First-principles data

crystal & space group & case & theory & relative change in volume ΔV/V_0 [%] \\
\hline
Cd2OS & P3m1 & at 2 GPa & DFT (r2SCAN) & -2.480 \\